Computed values

* InNbF6 in Fm-3m: HSE06 unit cell volume (Z = 4) 836.6 Å³
* V4NbC4 in I4/m: HSE06 unit cell volume 182.1 Å³, number of atoms in the cell 18
* BaCuSi in P4/nmm: PET-OMAD-S (machine-learned potential) unit cell volume (Z = 2) 166.9 Å³
* MgTa2Ru3 in P4/mmm: r2SCAN unit cell volume (Z = 1) 93.60 Å³
* RbLa2TlSe4 in P-6m2: PET-MAD-S 1.6 (machine-learned potential) unit cell volume 266.4 Å³, number of atoms in the cell 8
* Sr2Mg2Ag2Si3Ge in C2: PBEsol unit cell volume 414.1 Å³, number of formula units Z 2
* CdTe (cadmium telluride): PBEsol unit cell volume 273.8 Å³, number of formula units Z 4
* Y2NiBiO7 in Imma: PBE+U unit cell volume (Z = 4) 569.4 Å³, volume per atom 12.94 Å³
* NbTaRuCo5 in Pmm2: PET-MAD-S 1.6 (machine-learned potential) unit cell volume 97.78 Å³, number of formula units Z 1, volume per atom 12.22 Å³
* IrSiO4 in P21: r2SCAN unit cell volume (72 atoms) 820.1 Å³
* CrMnCl6 in R3: rev-vdW-DF2 unit cell volume (hexagonal axes) 527.8 Å³, number of atoms in the cell 24
* TiNbCN in P4mm: HSEsol+SOC unit cell volume (Z = 2) 80.75 Å³